With r2SCAN+rVV10, we obtain for HgTe6 (C2/c) a unit cell volume of 921.8 Å³, a number of formula units Z of 4 and a volume per atom of 32.92 Å³.
Calculations on zirconium diiodide (P6_3/mmc, #194) with r2SCAN yield a unit cell volume of 194.8 Å³ and a number of formula units Z of 2.
With SevenNet-0 (machine-learned potential), we obtain for SrHfO3 (C2/m) a cell volume V of 308.5 Å³ and a number of atoms in the cell of 20.
With HSE06, we obtain for Rb2ZrBr6 (Fm-3m, #225) a unit cell volume of 1299 Å³ and a number of formula units Z of 4.
Calculations on AgZn2InO4 (I-42m, #121) with r2SCAN+D4 yield a cell volume of 218.2 Å³ and a number of atoms in the cell of 16.
With r2SCAN, we obtain for NdTiO2N (P2_12_12_1, #19) a volume of the unit cell (Z = 4) of 241.8 Å³ and a volume per atom of 12.09 Å³.
Calculations on Y2ScInN4 (Pmmm) with PBE yield a cell volume of 108.9 Å³, a number of atoms in the cell of 8 and a volume per atom of 13.62 Å³.
With r2SCAN, we obtain for Zr2PtZn (P4/mmm) a unit cell volume of 73.80 Å³ and a number of atoms in the cell of 4.
Calculations on TaSnSe2 (P63/mmc) with r2SCAN+SOC yield a unit cell volume of 188.9 Å³, a number of atoms in the cell of 8 and a volume per atom of 23.61 Å³.
With PBEsol, we obtain for γ-C2S (Pnma, #62) a cell volume V (Z = 4) of 382.0 Å³.
Calculations on quartz-type germania with B3LYP yield a unit-cell volume (Z = 3) of 131.0 Å³.
Calculations on Sc4P3Se (Pm-3m, #221) with MS1 yield a unit cell volume (8 atoms) of 155.4 Å³.
With LDA, we obtain for Cd5Zn (P-6m2, #187) a unit cell volume of 111.5 Å³ and a number of atoms in the cell of 6.
With PET-OMAD-S (machine-learned potential), we obtain for WMoRu2 (I4/mmm, #139) a unit cell volume of 115.5 Å³ and a number of formula units Z of 2.
With r2SCAN, we obtain for RbSbTeO6 (Imma, #74) a unit cell volume of 527.4 Å³ and a number of atoms in the cell of 36.
With SevenNet-0 (machine-learned potential), we obtain for RuIrCo (P3m1, #156) a unit-cell volume of 40.13 Å³ and a number of atoms in the cell of 3.
With PBEsol+U, we obtain for magnesium zirconate (R32, #155) a cell volume (hexagonal axes) of 373.2 Å³ and a number of atoms in the cell of 30.
Calculations on Ti3In (Pm-3m) with PBEsol yield a unit-cell volume (4 atoms) of 69.43 Å³.
With rev-vdW-DF2, we obtain for Sb4SSeTe4 (Cm) a cell volume V of 602.1 Å³, a number of formula units Z of 2 and a volume per atom of 30.11 Å³.
Calculations on Li2HgSnTe4 (I-42m, #121) with r2SCAN yield a unit-cell volume (16 atoms) of 528.0 Å³.
Calculations on SrNd3Al2O7N (Amm2, #38) with r2SCAN yield a unit-cell volume (28 atoms) of 345.2 Å³.
With optPBE-vdW, we obtain for Cu3Co4Si (I4/mmm, #139) a unit-cell volume (16 atoms) of 179.9 Å³ and a volume per atom of 11.24 Å³.
With MACE-MPA-0 (machine-learned potential), we obtain for BaLa2Fe (R3m, #160) a unit cell volume (hexagonal axes, Z = 3) of 438.1 Å³.
Calculations on zirconium disilicide (Fm-3m, #225) with PET-OMat-S (machine-learned potential) yield a cell volume V (12 atoms) of 247.4 Å³.
Calculations on LiLuO2 (I4_1/amd, #141) with r2SCAN yield a unit-cell volume (Z = 4) of 190.7 Å³.
Calculations on Fe2Co (P-3m1) with MACE-MPA-0 (machine-learned potential) yield a cell volume V (Z = 1) of 35.21 Å³ and a volume per atom of 11.74 Å³.
Calculations on V6Ru16AsP6 (Fm-3m, #225) with PBE yield a volume of the conventional unit cell of 1582 Å³, a number of formula units Z of 4 and a volume per atom of 13.64 Å³.
With r2SCAN, we obtain for thorium diantimonide (P4/nmm, #129) a cell volume V of 179.1 Å³ and a number of formula units Z of 2.
With PBE+U, we obtain for LiV3Fe2O8 (R3m, #160) a volume of the unit cell (hexagonal axes) of 461.2 Å³, a number of atoms in the cell of 42 and a volume per atom of 10.98 Å³.
With PET-OMat-S (machine-learned potential), we obtain for Rh2NiAl4 (R-3m, #166) a volume of the unit cell (hexagonal axes, Z = 3) of 302.9 Å³.
With r2SCAN+U, we obtain for CsAgFeF6 (C2/c, #15) a volume of the conventional unit cell (Z = 4) of 617.0 Å³.
With r2SCAN+D3(BJ), we obtain for indium selenide chloride (P3m1, #156) a conventional cell volume (Z = 1) of 79.71 Å³.